r²SCAN+U shifted to the HSE06 gap predicts that V$_{5}$Tl$_{2}$O$_{13}$ [I4mm] has a calculated optical absorption onset relative to E$_{g}$ of 0.03 eV, a direct absorption onset at α = 10 μm⁻¹ of 2.64 eV, an α$_{direct}$ at λ = 589 nm of 0.00 per μm and an ideal PCE at 0.5 μm absorber thickness (direct transitions only) of 10.1 %.
r2SCAN gives LiAsSeS [Pm] an electron DOS effective mass of 0.35 m₀, a N$_{C}$ (300 K) of 5.2e+18 cm^-3, a spacing of the two lowest CBs of 0.77 eV, a m$_{h}$ of 0.31 m₀, a density-of-states mass m$_{d}$* for holes of 1.5 m₀ and a valence-band effective DOS at 300 K of 4.8e+19 cm^-3.